Simulation summary

With GGA-PBEsol, we obtain for Ruddlesden-Popper Ba2SnO4 [I4/mmm] (at 1.5 GPa) a relative volume change of -1.305 %.
With GGA-PBEsol, we obtain for calcite-type cadmium carbonate (at 3 GPa) a relative volume change of -2.912 %.
With GGA-PBEsol, we obtain for alpha-tantalum hemicarbide (at 6 GPa) a relative volume change of -2.075 %.
Calculations on rutile osmium dioxide (at 5 GPa) with GGA-PBEsol yield a relative volume change of -1.572 %.
Calculations on LaOCl [P4/nmm] (at 1.5 GPa) with GGA-PBEsol yield a relative volume change of -1.775 %.
Calculations on Co1 Ni6 Pd1 [R3̄m] (at 20 GPa) with GGA-PBEsol yield a relative volume change of -7.433 %.
With GGA-PBEsol, we obtain for AlB2-type tantalum diboride (at 4 GPa) a relative volume change of -1.221 %.
Calculations on aluminum phosphate (AlPO₄) [I4̄] (at 4 GPa) with GGA-PBEsol yield a relative volume change of -16.43 %.
Calculations on α-MoB2 [P6/mmm] (at 20 GPa) with GGA-PBEsol yield a relative volume change of -5.437 %.
Calculations on hcp hafnium (at 2 GPa) with GGA-PBEsol yield a relative volume change of -1.699 %.